First-principles data

formula, symmetry, case, functional, remark, result
Ag3 Au2 Ca4, P-3m1, -, DFT-r2SCAN, -, orbital-resolved DOS at EF for Ca 3d (eV⁻¹ per Ca atom) 0.41; orbital-resolved DOS at EF for Ag 4d (eV⁻¹ per Ag atom) 0.024; orbital-resolved DOS at EF for Au 5d (eV⁻¹ per Au atom) 0.040
CaV on amorphous ZrO2, -, -, DFT-r2SCAN, a learned potential made the glass; this method failed a lab check: effective work function on HfO₂, eWF 3.53 eV
As4 Ce1 Np1 Sr2, P2/m, -, r2SCAN+rVV10, -, arsenic 4s occupation number per atom 1.6; occupied As 4s band center relative to the valence band maximum -9.45 eV; arsenic 4p occupation number per atom 4.1; occupied As 4p band center relative to the valence band maximum -1.40 eV
Y2Co2GeC, Immm, -, DFT-r2SCAN, -, cell volume per atom 17 A^3/atom
Al2 Ni1 Ru1, P4/mmm, -, DFT-r2SCAN, -, nickel 3d occupation number per atom 8.9; barycentre of the filled part of the Ni 3d band referenced to the Fermi energy -2.15 eV; ruthenium 4d occupation number per atom 7.7; barycentre of the filled part of the Ru 4d band referenced to the Fermi energy -2.36 eV; aluminum 3p occupation number per atom 2.2; barycentre of the filled part of the Al 3p band referenced to the Fermi energy -4.12 eV
Cs2 Hf1 O12 Te3, R-3m, -, DFT-r2SCAN, -, "calculated smallest direct band-gap energy Eg,dir 2.82 eV; calculated band gap in the presence of spin-orbit coupling 2.35 eV"
Be4 Se1 Te4 Zn1, R3m, temperature: 300, DFT-HSE06, -, "lattice thermal conductivity along the most conductive direction at room temperature from the Boltzmann transport equation with HSE06 36.39 W/(m·K); average isotopically pure lattice thermal conductivity at room temperature (BTE, HSE06) 37.56 W/(m·K); HSE06-BTE ratio of four-phonon to total scattering for heat-conducting modes at room temperature 8.0 %; phonon mean free path at 50% cumulative lattice thermal conductivity at room temperature (BTE, HSE06) 132.3 nm; κph(300 K) along a from HSE06 Boltzmann transport calculations 36.39 W/(m·K); κL along b at room temperature (BTE, HSE06) 36.39 W/(m·K)"
KPrTe2 (0001) (R-3m) contacted by Sn (110) (I41/amd), -, -, r2SCAN+rVV10 with HSE06 band edges, this method failed a lab check: a barrier's change between two metals on one substrate; 4f levels left out, n-type SBH 1.74 eV; p-type SBH -0.140 eV
O3 Ti1 Y1, Cc, -, r2SCAN+U and HSE06, -, vibrational frequency with the highest IR intensity 478 cm-1; maximum IR mode intensity 500 km/mol; infrared intensity sum 5523 km/mol; highest polar LO phonon frequency 748 cm-1
RuP2 (010) (Pnnm) grown on GaF3 (10-11) (R-3c), -, -, r2SCAN+rVV10, -, W_sep 0.809 J m-2; smallest cross-interface atomic separation 1.59 angstrom; interface dipole Δ -2.30 eV
Ba1 O7 Sr1 Ta2, Immm, conduction electrons, HSE06 + SOC, -, S at carrier concentration 1e+18 cm⁻³ and T = 900 K -609 μV K⁻¹; S at carrier concentration 1e+19 cm⁻³ and T = 900 K -411 μV K⁻¹; S at carrier concentration 1e+20 cm⁻³ and T = 900 K -219 μV K⁻¹; S at carrier concentration 1e+21 cm⁻³ and T = 900 K -59 μV K⁻¹
F3 Mo1 O1, Cm, -, r2SCAN+U+rVV10 shifted to the HSE06 gap, -, calculated onset–gap separation (E_onset − E_gap) 0.35 eV; η_max of an ideal 0.5 μm thick solar cell (direct transitions only) 20.1 %
Ga1 Ge4 La2 Ni3, P-4m2, "neutral gallium-on-lanthanum antisite (Ga(La)), relative to the pure elements, supercell of 30 atoms", r2SCAN+rVV10, -, formation enthalpy 3.9 eV
Ca2 F6 Mn1, P42/mnm, -, r2SCAN+U, -, density 3.08 g/cm3; formation energy with respect to competing phases 60 meV per atom
SrZnPF, P4/nmm, "Pr on Sr's site, in the growth that favours it most", r2SCAN with HSE06 band edges, further charges may be stable, E_form at the VBM (q = +1) -0.81 eV; E_form at the VBM (q = 0) 0.89 eV
MnSn2SbS5, Cmc21, -, r2SCAN+rVV10, -, main component Vzz of the EFG tensor at Mn 2.62 ×10²¹ V/m²; η of the EFG at Mn 0.97; Mn quadrupolar coupling constant CQ (absolute value) 20.9 MHz; highest ν_NQR(Mn) 5.55 MHz; main component Vzz of the EFG tensor at Sb -4.49 ×10²¹ V/m²; η of the EFG at Sb 0.43
Bi2 Cs1 Li1 Na4, P3m1, -, DFT-PBEsol, -, cell volume per atom 35 A^3/atom
Cu1 Rh1 S4 Sn1, Imma, -, DFT-r2SCAN, -, shear elastic modulus 48.3 GPa; modulus of elasticity 124 GPa; Poisson ratio (ν) 0.28; density 5.25 g/cm3; bulk modulus −V(∂P/∂V) 95.9 GPa; universal anisotropic index 0.15
La5 N2 Sn2, P4/mmm, -, r2SCAN+rVV10, -, lanthanum 5d occupation number per atom 1.7; barycentre of the filled part of the La 5d band referenced to the Fermi energy -2.15 eV; lanthanum 4f occupation number per atom 0.2; barycentre of the filled part of the La 4f band referenced to the Fermi energy -1.98 eV; tin 5s occupation number per atom 1.4; barycentre of the filled part of the Sn 5s band referenced to the Fermi energy -6.90 eV
C14H8Te2, P21/c, -, r2SCAN+D3(BJ), doubtful: two programs disagree under rVV10, harmonic average of the effective mass of holes over crystal directions 2.057 m_0
Al4 Au8 Sr1, I4/mmm, -, DFT-r2SCAN, -, interband contribution to ε2 at 3 eV 8.0; interband contribution to ε2 at 5 eV 5.5
Nb3GeB, Cmcm, -, DFT-r2SCAN, -, cell volume per atom 15 A^3/atom
Ba2 Cu1 Sr2, P4/mmm, -, DFT-r2SCAN, -, barium 5p occupation number per atom 6.0; barycentre of the filled part of the Ba 5p band referenced to the Fermi energy -14.69 eV; copper 3d occupation number per atom 9.9; barycentre of the filled part of the Cu 3d band referenced to the Fermi energy -2.98 eV
Ag2 Hg1 S2 Se2 Si1, C2, -, G0W0@r2SCAN, -, one-shot GW band gap 1.49 eV
Ni2 Pr2 Sn1, Immm, -, DFT-r2SCAN, -, Ni–Ni nearest-neighbor distance 2.41 angstrom; Ni–Sn nearest-neighbor distance 2.74 angstrom; Pr–Ni nearest-neighbor distance 3.05 angstrom
MgTi4(PO4)6, R-3, at 600 K, DFT-r2SCAN, -, 50% quantile of the κL-weighted phonon frequency distribution for a 100 nm grain size 77 cm-1; 90% quantile of the κL-weighted phonon frequency distribution for a 100 nm grain size 353 cm-1
tetragonal BiOCl, -, sulfur atom occupying a chlorine lattice site (S(Cl)), r2SCAN+rVV10 with HSE06 band edges, further charges may be stable, (+1/−1) CTL above the VBM 1.32 eV; (+1/−1) CTL below the CBM 2.25 eV
liberite (Li2BeSiO4), -, -, DFT-r2SCAN, -, average frequency weighted by the Li partial VDOS 433 cm-1; average frequency weighted by the Be partial VDOS 661 cm-1; average frequency weighted by the Si partial VDOS 597 cm-1; average frequency weighted by the O partial VDOS 524 cm-1
Nd2 O4, C2/m, -, "PBEsol, with HSE06's band energies", -, "share of electron resistivity from LA and TA phonon scattering (nearest 5%) 5 %; electron transport lifetime τtr 13 fs; mobility of electrons along the most favourable axis, calculated with full matrix elements 35 cm² V⁻¹ s⁻¹; absolute value of the Seebeck coefficient S at n = 10¹⁸ cm⁻³ (n-type, same model) 480 μV K⁻¹; HSE06 electron DOS effective mass 1.45 m_0; weighted electron mobility μ(m*_DOS/me)^(3/2) 48 cm² V⁻¹ s⁻¹"
Mg4 Nb2 O9, P-3c1, "lithium atom occupying a magnesium lattice site (Li(Mg)), 4d (1/3, 2/3, z) with z = 0.02, growth limit where the defect's ΔHf is lowest", r2SCAN with HSE06 band edges, further charges may be stable, formation energy with the Fermi level at midgap 0.33 eV
Ba2 Bi1 S6 U1, C2/m, -, r2SCAN+rVV10, -, barium 5p occupation number per atom 6.0; occupied Ba 5p band center relative to the valence band maximum -12.46 eV; bismuth 6s occupation number per atom 1.9; occupied Bi 6s band center relative to the valence band maximum -10.05 eV; bismuth 6p occupation number per atom 2.2; uranium 6d occupation number per atom 2.8
Ag2 Ba3 P4, C2/m, -, r2SCAN+rVV10, -, interband contribution to ε2 at 0.5 eV 27; interband contribution to ε2 at 0.75 eV 14; interband contribution to ε2 at 1 eV 7.1; interband contribution to ε2 at 1.25 eV 6.9; interband contribution to ε2 at 1.5 eV 7.4; interband contribution to ε2 at 2 eV 7.4